{"formula": "Sr2NiNbO6", "sg": "I4/m", "xc": "r²SCAN", "remark": "the magnetic order is undecided", "net moment [μB per atom]": 0.00}
{"formula": "WMn4Al", "sg": "F-43m", "xc": "HSE03", "remark": "doubtful", "net moment [μB per atom]": 2.21}